DFT (r2SCAN) run on Ni4Pd4Cu5 (I4/m) finished: states at the Fermi level per eV per atom of its element (Ni 3d) = 1.31, states at the Fermi level per eV per atom of its element (Pd 4d) = 0.42, states at the Fermi level per eV per atom of its element (Cu 3d) = 0.16
r²SCAN+U run on K3Co2PaO6 (C2/m) finished: calculated band gap = 2.91 eV
r²SCAN with HSE06 band edges run on La3YO6 (R-3), O vacancy (VO), Wyckoff position 18f (0.03, 0.21, 0.41) (remark: further charges may be stable) finished: zero phonon line (hole capture at charge +1) = 2.94 eV, relaxation energy (hole capture at charge +1) = 0.73 eV, mean phonon energy (hole capture at charge +1) = 49 meV, lower bound on the Huang Rhys factor (hole capture at charge +1) = 15.0, classical barrier to nonradiative capture (hole capture at charge +1) = 1.69 eV, emission peak if radiative (hole capture at charge +1) = 2.22 eV
hybrid DFT (HSE06) run on Bi3In4S10 (P-1), P dopant on a S site (PS), on the 2i (0.37, 0.52, 0.9) site finished: transition level above valence band (+3/-1) = 0.59 eV, transition level below conduction band (+3/-1) = 0.99 eV
r²SCAN+rVV10 shifted to the HSE06 gap run on CsPt2Se3 (R-3m) finished: refractive index at 589 nm (across c) = 4.33, refractive index at 589 nm (along c) = 2.70
r²SCAN+rVV10 run on EuBi3O4Br4 (P4mm) finished: nearest neighbours (Bi–O) = 2.30 Å, nearest neighbours (Eu–O) = 2.31 Å, nearest neighbours (Bi–Br) = 3.16 Å, nearest neighbours (Eu–Br) = 3.16 Å
r²SCAN+rVV10 run on CsYTe2 (R-3m) finished: mean electron mass = 0.47 m_e
r²SCAN with HSE06 band edges run on aluminum fluoride (Cmcm), Cl dopant on a F site (ClF), 16h position, fractional coordinates 0.18, 0.11, 0.53 finished: emission width at 300 K (electron capture at charge +1) = 1.02 eV
DFT (r2SCAN) run on LaPd2Au (P4/mmm) finished: electrons per atom (filled shells, Au 5d) = 9.6, band centre from the Fermi level (filled shells, Au 5d) = -5.35 eV
r²SCAN+rVV10 run on Na3SbO (P-1) finished: density = 2.92 g/cm³, cohesive energy = 2.86 eV/atom
r²SCAN+U run on AuCr(SO4)2 (C2/m) finished: electron density of states mass = 9.2 m_e, effective density of conduction states at 300 K = 7e+20 per cm³, distance to the next conduction band of its spin = 0.02 eV, hole mass = 9.9 m_e, hole density of states mass = 13 m_e, effective density of valence states at 300 K = 1.1e+21 per cm³
PBEsol+D3(BJ) run on CH4N2Se (P4/nmm), pressurized to 0.5 GPa finished: hole mass (harmonic mean over directions) = 1.592 m_e
DFT (r2SCAN) run on barium yttrium oxide (Cmcm) finished: elastic constant (C44) = 74.5 GPa, elastic constant (C55) = 38.9 GPa, elastic constant (C66) = 56.0 GPa
DFT (PBEsol) run on monoclinic HfO2 (P21/c), +2% biaxial strain in the (010) plane finished: lowest optical phonon at the zone centre (negative if imaginary) = 103.8 cm⁻¹, mean lattice thermal conductivity at 300 K = 9.985 W/(m K), mean lattice thermal conductivity at 300 K with a single isotope of each element = 10.02 W/(m K); vs lab value: unstrained HfO2 (monoclinic, P21/c): thermal conductivity 1.14 W/(m K)
DFT (r2SCAN) run on La2YInO6 (P21/c), T/K = 300 finished: lattice thermal conductivity within one 100 nm grain (a) = 2.1 W/(m K), lattice thermal conductivity within one 100 nm grain (b) = 2.0 W/(m K), lattice thermal conductivity within one 100 nm grain (c) = 2.0 W/(m K)
DFT (r2SCAN) run on Ag2CuMgCl6 (P1) finished: electron density of states mass = 14 m_e, effective density of conduction states at 300 K = 1.3e+21 per cm³, distance to the next conduction band of its spin = 2.85 eV, hole mass = 9.6 m_e, hole density of states mass = 11 m_e, effective density of valence states at 300 K = 9.7e+20 per cm³
DFT (r2SCAN) run on tetragonal spinel zinc germanate finished: largest shear thickness coupling k2 = 0.0 %, largest clamped film e31f = 0.01 C/m², largest harvesting figure = 0 GPa
r²SCAN + SOC run on Ag2TeSe (Cm), electrons (remark: The undoped crystal's own electrons and holes change the coefficient by 10 μV/K or more up to 10²¹ per cm³ at 300 K, up to 10²¹ at 600 K and up to 10²¹ at 900 K, and the second set's often at heavier doping and lower temperature too. Those values hang on the overlap, and on giving electrons and holes the same relaxation time. r2SCAN can close a real gap. HSE06 gives these bands no gap) finished: Seebeck coefficient at 900 K (doping 1e+18 per cm³) = -26 μV/K, Seebeck coefficient at 900 K (doping 1e+19 per cm³) = -26 μV/K, Seebeck coefficient at 900 K (doping 1e+20 per cm³) = -27 μV/K, Seebeck coefficient at 900 K (doping 1e+21 per cm³) = -33 μV/K
hybrid DFT (HSE06) run on Ge2Se3S (C2) finished: calculated band gap = 2.50 eV
r²SCAN+U+rVV10 run on Fr3V2Br9 (P63/mmc) finished: site moments (V) = 1.82 μB
DFT (r2SCAN) run on La3Al2Si2 (C2/m) finished: absorption of a small sphere in water (400 to 700 nm) = 14 μm²/μm³, absorption of a small sphere in water (700 to 1350 nm) = 5.5 μm²/μm³
r²SCAN+rVV10 run on Rb2Sc2Bi2S (I4/mmm) finished: nearest neighbours (Sc–S) = 2.48 Å, nearest neighbours (Sc–Bi) = 3.17 Å, nearest neighbours (Rb–S) = 3.34 Å
r²SCAN+rVV10 run on K3NpV2Se6 (C2/m) finished: site moments (Np) = 3.24 μB, site moments (V) = 2.18 μB
DFT (r2SCAN) run on A15 Nb3Pt, T/K = 300 finished: median free path (heat carriers) = 30 nm, median speed (heat carriers) = 2.5 km/s, median lifetime (heat carriers) = 14 ps